Simulation summary

Q: What does MS0 give for Cs3ScF6 [Fm-3m]?
A: The unit-cell volume is 908.6 Å³, the number of formula units Z is 4 and the volume per atom is 22.71 Å³.